DFT results

r²SCAN gives monoclinic CBTS (BaCu$_{2}$SnS$_{4}$) (space group No. 5) an elastic constant (C11) of 67.9 GPa, an elastic constant (C12) of 41.5 GPa, an elastic constant (C13) of 22.2 GPa, an elastic constant (C22) of 94.8 GPa, an elastic constant (C23) of 21.3 GPa and an elastic constant (C33) of 45.6 GPa.
r²SCAN predicts that tetragonal Zn$_{2}$OS (space group No. 122) has an elastic constant (C11) of 134 GPa, an elastic constant (C12) of 93.2 GPa, an elastic constant (C13) of 95.1 GPa, an elastic constant (C33) of 141 GPa, an elastic constant (C44) of 61.5 GPa and an elastic constant (C66) of 52.4 GPa.
r²SCAN predicts that tetragonal SrCa$_{4}$Au$_{5}$ (space group No. 123) has an elastic constant (C11) of 78.3 GPa, an elastic constant (C12) of 40.5 GPa, an elastic constant (C13) of 40.3 GPa, an elastic constant (C33) of 80.3 GPa, an elastic constant (C44) of 23.4 GPa and an elastic constant (C66) of 21.6 GPa.
r²SCAN+rVV10 gives C2H4AgN3S2 (space group P2_1/c) an elastic constant (C44) of 8.5 GPa, an elastic constant (C55) of 9.4 GPa, an elastic constant (C66) of 13.7 GPa, an elastic constant (C15) of 3.5 GPa, an elastic constant (C25) of 4.4 GPa and an elastic constant (C35) of 7.2 GPa.